- BaAl₂O₄ [Ama2]: DFT-PBEsol lowest ω_opt(Γ) (< 0 if imaginary) 37.72 cm^-1, average high-frequency dielectric constant 3.089, zero-frequency electronic refractive index (directional average) 1.758 [measured: BaAl2O4 (P63): refractive index 1.683 (at 589 nm)]
- Y₂Ni₂Au [Cmmm]: DFT (r2SCAN) real part of the dielectric function at 633 nm -4.8, imaginary part of the dielectric function at 633 nm 18
- pyrochlore La₂Sn₂O₇: GW (G0W0@r²SCAN) computed smallest direct band-gap energy Eg,dir 4.91 eV, QP weight at the VBM 0.77, quasiparticle weight at the conduction band minimum 0.83, bandgap calculated with spin–orbit coupling (SOC) 4.90 eV, computed direct band gap with SOC 4.90 eV [measured: optical gap 3.93 eV (cubic, hydrothermal powder, 13 nm crystallites, from absorption edge, UV-vis diffuse reflectance)]
- Ag₂Bi₂Al₂S₃Cl₈ [P6̄2c]: r²SCAN and r²SCAN+rVV10 electronic part of the relative permittivity (εel) 4.15, lattice contribution to the static dielectric constant 4.69, refraction index 2.04, birefringence 0.224, reflectance in the transparent region below the gap 0.117, electronic contribution to the polarizability 55.4 Å³ per formula unit
- Ba₄Ag₂N [I4/mmm]: DFT (r2SCAN) barium 5p occupation number per atom 6.0, barium 5p band centre (filled states only, Fermi level at zero) -14.13 eV, silver 4d occupation number per atom 9.9, silver 4d band centre (filled states only, Fermi level at zero) -4.81 eV, nitrogen 2p occupation number per atom 4.8, nitrogen 2p band centre (filled states only, Fermi level at zero) -1.60 eV
- CuZn contact to 4H-SiC (0001̄): r²SCAN with HSE06 band edges (remark: this method failed its lab check) Schottky barrier height for electrons 2.84 eV, Schottky barrier height for holes 0.30 eV
- In3Ga3AlSb7 [R3m]: DFT-PBEsol lowest ω_opt(Γ) (< 0 if imaginary) 21.95 cm^-1, directionally averaged lattice thermal conductivity κL at 300 K 9.353 W m⁻¹ K⁻¹, κL (⊥ c, 300 K) 10.21 W m⁻¹ K⁻¹, c-axis κ_lat at 300 K 7.640 W m⁻¹ K⁻¹, average lattice thermal conductivity of the isotopically pure crystal at 300 K 9.431 W m⁻¹ K⁻¹
- NaBe2(BO3)F2 [C2]: DFT (r2SCAN) maximum clamped-ion Pockels coefficient 0.47 pm/V
- hanawaltite (Hg₇O₃Cl₂): DFT (r2SCAN) energy above the ground-state hull 0.0 meV per atom, E_coh 1.65 eV/atom, crystallographic density Dx 9.27 g cm⁻³, formation enthalpy with spin-orbit coupling -0.456 eV/atom
- Pb in hcp Co at 850 K: DFT (r2SCAN) Gibbs free energy of grain boundary segregation -0.642 eV, strongest segregation energy -0.756 eV, solute misfit volume 12.447 Å^3
- BeAlB [F-43m], electrons: HSE06+SOC S (300 K, doping 1e+18 cm⁻³) -388 μV/K, S (300 K, doping 1e+19 cm⁻³) -240 μV/K, S (300 K, doping 1e+20 cm⁻³) -84 μV/K, S (300 K, doping 1e+21 cm⁻³) -22 μV/K
- CuGa₂AsS₂ [I4̄m2], T = 300 K: DFT (r2SCAN) phonon thermal conductivity 10 W m⁻¹ K⁻¹, lattice thermal conductivity without isotope scattering 10 W m⁻¹ K⁻¹, lattice contribution to the thermal conductivity with 100 nm grains 4.5 W m⁻¹ K⁻¹, lattice thermal diffusivity (D_lat) 5.3 mm²/s, heat capacity at constant volume (Cv) 1.89 MJ/(m³ K), mode-heat-capacity-weighted average anharmonic linewidth as a percentage of frequency 1.8